According to r2SCAN+U, tetragonal MnTaMoO6 (P42nm, No. 102) (at a temperature of 300 K) has a 50% quantile of the κL-weighted phonon frequency distribution for a 100 nm grain size of 89 cm-1 and a 90% quantile of the κL-weighted phonon frequency distribution for a 100 nm grain size of 253 cm-1.